When Ti2Sn (P63/mmc) is calculated with LDA, the conventional cell volume is 104.1 Å³ and the number of formula units Z is 2.
When Ba3Mn(CN)3 (P63/m) is calculated with PBE, the volume of the unit cell is 423.4 Å³ and the number of atoms in the cell is 20.
When Hg4BeS5 (I-4) is calculated with r²SCAN+rVV10, the cell volume V (Z = 2) is 454.0 Å³.
When Zr2O (P312) is calculated with r2SCAN, the unit cell volume is 288.4 Å³ and the number of formula units Z is 6.
We ran rev-vdW-DF2 on beta-SnSe (Cmcm) and found that its conventional cell volume is 214.7 Å³, its number of atoms in the cell is 8 and its volume per atom is 26.84 Å³.
We ran SevenNet-0 (machine-learned potential) on Sc2GeSe (P4/mmm) and found that its volume of the conventional unit cell (Z = 1) is 83.06 Å³.
When Ca4Cu8GaGeAs6 (I-42m) is calculated with PBEsol, the unit cell volume (40 atoms) is 679.6 Å³.
When CdRhPdZn (F-43m) is calculated with PBEsol, the conventional cell volume (Z = 4) is 238.6 Å³.